DFT results

Sc4Nb2Ga3N3 (space group C2/c) was studied in DFT-r2SCAN, where its plasma energy equals 2.83 eV, its square root of the mean-square Fermi velocity equals 4.46 ×10⁵ m/s, its ρλ equals 29.0 ×10⁻¹⁶ Ω m², its ω_p,min equals 1.06 eV, its largest principal plasma frequency equals 3.47 eV and its ρλ product along the best axis equals 19.6 ×10⁻¹⁶ Ω m².
Within DFT-PBEsol, RuRh2Pt (space group #139) is found to have a compression modulus of 309 GPa.
NaAsTeO5 (space group #2) was studied in DFT-r2SCAN, where its average Bader volume per Na atom equals 8.9 Å^3, its average Bader volume per As atom equals 7.9 Å^3, its average Bader volume per Te atom equals 17.6 Å^3 and its average Bader volume per O atom equals 16.2 Å^3.
Cu2ZrGa (space group #225) (spin-orbit: if heavy) was studied in r2SCAN with the coupling to phonons, where its Sommerfeld coefficient γ (r2SCAN, SOC-corrected where applicable) equals 4.07 mJ/(mol K²).